elpasolite Rb2KScF6 (Fm-3m, cubic) was studied in r²SCAN shifted to the HSE06 gap, where its onset of direct absorption at 10 per μm equals 9.44 eV, its direct absorption at 589 nm equals 0.00 per μm and its efficiency of an ideal solar cell 0.5 μm thick by direct absorption equals 0.0 %.
LiTl2CrF6 (Fm-3m) was studied in r²SCAN+U shifted to the HSE06 gap, where its onset of direct absorption at 10 per μm equals 6.17 eV, its direct absorption at 589 nm equals 0.00 per μm and its efficiency of an ideal solar cell 0.5 μm thick by direct absorption equals 0.0 %.